r²SCAN predicts that La2Ag2Ga (space group C2/m) has an EFG tensor eigenvalue V_zz for Ga of 3.63 ×10²¹ V/m², an EFG asymmetry parameter η at the Ga site of 0.65, a magnitude of C_Q(Ga) of 15.0 MHz and a maximum gallium nuclear quadrupole resonance (NQR) frequency of 8.00 MHz.
r2SCAN+rVV10 predicts that AgK₂AsBr₆ (space group R3̄, rhombohedral) has an EFG tensor eigenvalue V_zz for K of 0.93 ×10²¹ V/m², an EFG asymmetry parameter η at the K site of 0.00, a magnitude of C_Q(K) of 1.35 MHz, a maximum potassium nuclear quadrupole resonance (NQR) frequency of 0.675 MHz, an EFG tensor eigenvalue V_zz for Ag of 0.89 ×10²¹ V/m² and an EFG asymmetry parameter η at the Ag site of 0.00.